Calculated properties

With EAM (force field), we obtain for Al5Co2 in P63/mmc (remark: doubtful: the cells may differ in a second way, such as a distortion that only some of them made, so their differences needn't come from the stated change) a conventional cell volume of 376.3 Å³, a number of formula units Z of 4 and a volume per atom of 13.44 Å³.
Calculations on As2PbSi in R3m with PBE+D3(BJ) yield a unit cell volume (hexagonal axes) of 333.9 Å³ and a number of formula units Z of 3.
Calculations on Ag2TaNbO6 in R3 with MACE-MPA-0 (machine-learned potential) yield a unit cell volume (hexagonal axes, 30 atoms) of 380.4 Å³ and a volume per atom of 12.68 Å³.
Calculations on Bi15O48VY16 in P1 with r2SCAN yield a unit cell volume of 1274 Å³ and a number of atoms in the cell of 80.
With MACE-MPA-0 (machine-learned potential), we obtain for INaO3 in P213 a unit cell volume of 332.7 Å³ and a number of formula units Z of 4.
Calculations on tetragonal sodium niobate in P4/mbm with rev-vdW-DF2 yield a unit cell volume (Z = 2) of 121.4 Å³.
With vdW-DF-cx, we obtain for Cl3HgK in Pm-3m a unit cell volume of 140.8 Å³, a number of atoms in the cell of 5 and a volume per atom of 28.17 Å³.
With r2SCAN, we obtain for CoGeSn2 in Cmce a volume of the unit cell of 607.4 Å³ and a number of atoms in the cell of 32.